r2SCAN gives orthorhombic Pd2HfGe [Cmcm, No. 63] a CIELAB lightness L* of 76, an a* value of 0.00, a CIELAB yellow-blue coordinate b* of 0.00 and a C*ab of 0.00.
r2SCAN gives tetragonal La2Pt4ZnSi3 [P-4m2, No. 115] (remark: metallic, and in good metals electrons carry most of the heat) a B/G ratio of 3.77, a longitudinal sound velocity vL of 4.28 km/s, a transverse acoustic velocity of 1.89 km/s, a mean sound speed of 2.14 km/s, a Debye temp. of 241 K and a κL,min of 0.64 W/mK.
r2SCAN+rVV10 predicts that CsUPo2 [P63/mmc] has a magnetic moment per atom of 0.8 Bohr magnetons per atom.
r2SCAN gives Sc3Au4Ga2 [C2/m] a mean net atomic charge of Sc from Bader analysis of 1.65 e, a mean net atomic charge of Au from Bader analysis of -1.28 e and a mean net atomic charge of Ga from Bader analysis of 0.09 e.